First-principles data

| Crystal | Space group | Case | Method | Result |
|---|---|---|---|---|
| Al2CuAgTe4 | #82 | temperature: 300 K | r²SCAN+rVV10 | lattice thermal conductivity along the a axis 4.1 W/m-K; lattice thermal conductivity along [010] 4.1 W/m-K; κL along c 3.4 W/m-K |
| Ca5Si2N6 | #15 | temperature: 300 K | DFT-r2SCAN | lattice thermal conductivity along the a axis 2.8 W/m-K; lattice thermal conductivity along [010] 2.0 W/m-K; κL along c 2.3 W/m-K |
| Pt2BaS4 | #11 | temperature: 300 K | DFT-r2SCAN | lattice thermal conductivity along the a axis 2.9 W/m-K; lattice thermal conductivity along [010] 4.4 W/m-K; κL along c 1.8 W/m-K |
| iron(III) tantalate | #13 | temperature: 600 K | r²SCAN+U | lattice thermal conductivity along the a axis 4.9 W/m-K; lattice thermal conductivity along [010] 3.3 W/m-K; κL along c 5.5 W/m-K |
| TlYSe2 | R-3m | at 300 K | r²SCAN+rVV10 | lattice thermal conductivity 1.8 W/m-K; κL (isotopically pure) 1.8 W/m-K; lattice thermal conductivity at a crystallite size of 100 nm 1.3 W/m-K; lattice thermal diffusivity αL 1.3 mm²/s; CV 1.41 MJ/(m³ K); anharmonic linewidth/frequency (heat-capacity-weighted, %) 3.4 |
| zinc peroxide | #205 | temperature: 300 K | DFT-r2SCAN | lattice thermal conductivity 13 W/m-K; κL (isotopically pure) 13 W/m-K; lattice thermal conductivity at a crystallite size of 100 nm 7.5 W/m-K; lattice thermal diffusivity αL 3.9 mm²/s; CV 3.32 MJ/(m³ K); anharmonic linewidth/frequency (heat-capacity-weighted, %) 2.3 |
| Sb2O5 | C2/c | at 300 K | DFT-r2SCAN | lattice thermal conductivity along the a axis 14 W/m-K; lattice thermal conductivity along [010] 17 W/m-K; κL along c 20 W/m-K |
| stillwellite-type strontium borophosphate | - | temperature: 300 K | DFT-r2SCAN | lattice thermal conductivity 1.8 W/m-K; κL (isotopically pure) 1.8 W/m-K; lattice thermal conductivity at a crystallite size of 100 nm 1.6 W/m-K; lattice thermal diffusivity αL 0.80 mm²/s; CV 2.18 MJ/(m³ K); anharmonic linewidth/frequency (heat-capacity-weighted, %) 4.0 |